Calculated properties

formula  symmetry  functional  p-type doping limit above the valence-band top [eV]  n-type doping limit below the conduction-band bottom [eV]
Tl2ZnF4  I4/mmm  the study of doping limits (r2SCAN, against HSE06's band edges)  1.29  0.99
BaYAuTe3  Cmcm, no. 63  the study of doping limits (r2SCAN, against HSE06's band edges)  -0.42  0.67